r2SCAN+rVV10 run on FrICl6 (space group R-3m) finished: ab-plane hole mass = 2.0 m_0, effective mass of holes in the c direction = 0.89 m_0
r2SCAN run on Ta3O7F (space group Cmmm) finished: hole mass along the b-axis = 2.0 m_0, effective mass of holes in the a direction = 3.6 m_0, effective mass of holes in the c direction = 3.7 m_0
r2SCAN run on BaSr2IrO6 (space group P2_1/c) finished: mh* (16° from c*) = 8.1 m_0, hole mass along the b-axis = 9.2 m_0, effective mass of holes at 16° to the a-axis = 16 m_0
r2SCAN run on Rb2Co2RhS4 (space group Fmmm) finished: hole mass along the b-axis = 1.8 m_0, effective mass of holes in the a direction = 5.1 m_0, effective mass of holes in the c direction = 22 m_0
r2SCAN+U run on MgFeTi4O10 (space group Amm2) finished: effective mass of holes in the c direction = 43 m_0
r2SCAN+rVV10 run on Cs2Hf(BO3)2 (space group R-3m) finished: ab-plane hole mass = 1.3 m_0
r2SCAN+rVV10 run on CeS2Cl2 (space group C2/m) finished: effective hole mass mh parallel to [101] = 1.1 m_0
r2SCAN run on RbAu(IO3)4 (space group C2) finished: hole effective mass at 8 degrees from the direction perpendicular to the bc plane = 9.7 m_0, effective hole mass along a direction tilted 8° from the c axis = 13 m_0, hole mass along the b-axis = 16 m_0
r2SCAN+rVV10 run on LiUI6 (space group P-31m) finished: ab-plane hole mass = 1.1 m_0, effective mass of holes in the c direction = 1.6 m_0
r2SCAN+rVV10 run on Na2TmSbSe4 (space group P2/m) finished: effective mass of holes at 6° to the a-axis = 0.23 m_0, hole mass along the b-axis = 1.0 m_0, mh* (6° from c*) = 1.2 m_0
r2SCAN run on ZrTiPd2Sn2 (space group Pm) finished: effective mass of holes at 6° to the a-axis = 0.98 m_0, effective hole mass at right angles to that direction = 1.1 m_0
r2SCAN+rVV10 run on AuNbS3 (space group P2_1/m) finished: hole mass along the b-axis = 0.11 m_0, effective mass of holes at 6° to the a-axis = 1.9 m_0, mh* (6° from c*) = 6.1 m_0
r2SCAN run on Rb3MnH8 (space group P6_3mc) finished: effective mass of holes in the c direction = 1.4 m_0
r2SCAN+rVV10 run on C14H12BrF3O2 (space group P2_1) finished: hole eff. mass (2° from [101]) = 24 m_0, hole mass along the b-axis = 26 m_0
r2SCAN+rVV10 run on Cu2SnI4 (space group C2/m) finished: hole eff. mass (23° from [101]) = 0.74 m_0, hole mass along the b-axis = 1.3 m_0, hole eff. mass (12° from [10−1]) = 1.7 m_0
r2SCAN run on CuTa2O6 (space group P-1) finished: hole mass mh at 9° off the b-axis = 2.0 m_0, mh* (9° from c*) = 4.7 m_0